BEEF-vdW predicts that V3W2 (space group R-3m, rhombohedral) has a conventional cell volume (hexagonal axes, Z = 3) of 217.8 Å³.

r2SCAN gives K2CeUO6 (space group Fm-3m) a conventional cell volume of 646.4 Å³, a number of formula units Z of 4 and a volume per atom of 16.16 Å³.

PBEsol predicts that TaNbRe2 (space group Fm-3m) has a conventional cell volume of 254.9 Å³ and a number of formula units Z of 4.

EAM (force field) predicts that PbCu2 (space group I4/mmm, tetragonal) has a conventional cell volume (Z = 2) of 107.1 Å³ and a volume per atom of 17.85 Å³.

r2SCAN gives SbIn3S6 (space group P2_1/m, monoclinic) a conventional cell volume (20 atoms) of 479.3 Å³ and a volume per atom of 23.96 Å³.

rev-vdW-DF2 gives TiNbZrS3Se3 (space group R3, rhombohedral) a conventional cell volume (hexagonal axes) of 573.9 Å³ and a number of formula units Z of 3.

PBEsol gives rutile-type zirconium oxide a conventional cell volume (6 atoms) of 76.52 Å³.

r2SCAN, at 300 K with vibrations gives hcp hafnium (space group P6_3/mmc, hexagonal) a conventional cell volume of 44.98 Å³ and a number of atoms in the cell of 2.

r2SCAN+rVV10 predicts that KLi2(OH)3 (space group Cmcm) has a conventional cell volume of 348.8 Å³, a number of atoms in the cell of 36 and a volume per atom of 9.690 Å³.

LDA gives ordered Cd0.5Hg0.5Be2S3 (space group P3m1, trigonal) a conventional cell volume (12 atoms) of 203.7 Å³.

PBEsol gives Zn2SiTe4 (space group I-42m, tetragonal) a conventional cell volume of 410.4 Å³ and a number of formula units Z of 2.

r2SCAN predicts that NaCu2Ni2Te3 (space group P-6m2, hexagonal) has a conventional cell volume (Z = 1) of 166.7 Å³ and a volume per atom of 20.84 Å³.

SevenNet-0 (machine-learned potential) gives HfZr2N3 (space group P-3m1) a conventional cell volume of 145.2 Å³ and a number of formula units Z of 2.

r2SCAN+rVV10 gives AgIn5Te8 (space group P-42m, tetragonal) a conventional cell volume of 490.7 Å³ and a number of atoms in the cell of 14.

PW91 gives MgZnO2 (space group Cmmm, orthorhombic) a conventional cell volume of 205.8 Å³ and a number of formula units Z of 4.

RPBE gives L1₀-ordered AgAu a conventional cell volume of 37.45 Å³ and a number of atoms in the cell of 2.

LDA predicts that La3AlS (space group Pm-3m, cubic) has a conventional cell volume (Z = 1) of 155.1 Å³ and a volume per atom of 31.03 Å³.

MACE-MPA-0 (machine-learned potential) predicts that Nb8AlCo3Mo4 (space group Pm-3m, cubic) has a conventional cell volume (16 atoms) of 254.0 Å³.

PBEsol gives TiV3O6 (space group R3, rhombohedral) a conventional cell volume (hexagonal axes) of 290.3 Å³ and a number of atoms in the cell of 30.

r2SCAN gives Ba2P6O17 (space group P2_1/c, monoclinic) a conventional cell volume (Z = 2) of 909.0 Å³.

MACE-MPA-0 (machine-learned potential) predicts that MnFePt6Ni (space group Fmm2, orthorhombic) has a conventional cell volume of 527.6 Å³ and a number of formula units Z of 4.

r2SCAN predicts that CoGaGe2 (space group P-3m1, trigonal) has a conventional cell volume (Z = 2) of 126.5 Å³.

PBE predicts that GeZrS3O (space group Amm2, orthorhombic) has a conventional cell volume of 227.6 Å³ and a number of formula units Z of 2.

r2SCANh gives TlDySe2 (space group R-3m, rhombohedral) a conventional cell volume (hexagonal axes, 12 atoms) of 347.4 Å³.